Calculated properties

| Compound | Space group | Method | Remark | Result |
|---|---|---|---|---|
| MoSi₄C₅ | R3m | DFT-PBEsol | - | cell volume V (hexagonal axes, 30 atoms) 324.1 Å³; volume per atom 10.80 Å³ |
| NaTlS2 | R-3m | DFT (r2SCAN) | - | unit cell volume (hexagonal axes, 12 atoms) 266.9 Å³ |
| BaSr4O5 | C2/m | DFT (r2SCAN) | - | unit cell volume 359.8 Å³; number of formula units Z 2; volume per atom 17.99 Å³ |
| TiRhCoPb | F-43m | HISS | not the ground state | cell volume V 249.8 Å³; number of formula units Z 4 |
| ordered Mg₀.₅Hg₀.₅Se₀.₅Te₀.₅ | P3m1 | PET-MAD-S 1.6 (machine-learned potential) | - | unit cell volume (12 atoms) 375.4 Å³; volume per atom 31.28 Å³ |
| cubic SrGeO₃ | - | HSE06+D3 | - | cell volume V 53.40 Å³; number of atoms in the cell 5 |
| Mo₃B | P4̄m2 | DFT (r2SCAN) | - | unit cell volume 415.0 Å³; number of atoms in the cell 32 |
| GdNbSiN4 | Pna21 | r²SCAN+rVV10 | - | cell volume (Z = 4) 367.1 Å³ |
| ordered AlIn₀.₅Ga₀.₅O₃ | R3 | DFT-PBEsol | - | cell volume (hexagonal axes) 291.3 Å³; number of atoms in the cell 30; volume per atom 9.710 Å³ |
| PtZn₂Si | P6₃/mmc | hybrid DFT (HSE06) | - | unit cell volume 121.2 Å³; number of formula units Z 2 |
| anti-K2NiF4-type Ca₄Bi₂O | - | vdW-DF3-opt1 | - | cell volume V 358.5 Å³; number of formula units Z 2 |
| V₅CrFe₄ | P4/mmm | DFT (r2SCAN) | - | unit cell volume 127.9 Å³; number of formula units Z 1 |
| AuScGa₂ | Fm3̄m | DFT-PBEsol | - | unit cell volume (Z = 4) 273.6 Å³ |
| HfSiO₄ | F4̄3m | DFT-PBE | - | unit cell volume 552.7 Å³; number of formula units Z 4; volume per atom 23.03 Å³ |
| ScSb3Se3Te3 | R3m | PBE+D3(BJ) | - | cell volume (hexagonal axes) 840.2 Å³; number of formula units Z 3 |
| ordered Ge₀.₂₅Si₀.₇₅O₂ | P4̄m2 | DFT-PBEsol | - | cell volume (12 atoms) 215.7 Å³ |
| Sc₂V₂As₃PO₁₆ | Cm | DFT (r2SCAN) | - | unit cell volume 573.0 Å³; number of atoms in the cell 48 |
| MoRe₂C | P3m1 | DFT (r2SCAN) | - | volume of the conventional unit cell (Z = 1) 50.40 Å³; volume per atom 12.60 Å³ |
| TiAu₂ | I4/mmm | PBE0 | - | unit-cell volume 101.6 Å³; number of formula units Z 2; volume per atom 16.93 Å³ |
| TiNbMo2 | Imm2 | MACE-MPA-0 (machine-learned potential) | - | unit cell volume 131.1 Å³; number of atoms in the cell 8; volume per atom 16.39 Å³ |
| Li3LuAs2 | C2/m | N12 | - | volume of the conventional unit cell 194.5 Å³; number of formula units Z 2 |
| BaAu | P6₃/mmc | DFT-PBE | - | volume of the conventional unit cell (4 atoms) 151.5 Å³ |
| Sc₃AlGa₂N₆ | C2/m | DFT-PBEsol | - | unit cell volume (Z = 2) 246.8 Å³ |
| ordered ZrSi₀.₅Ge₀.₅O₄ | I4̄ | DFT-PBE | - | unit-cell volume (24 atoms) 252.0 Å³ |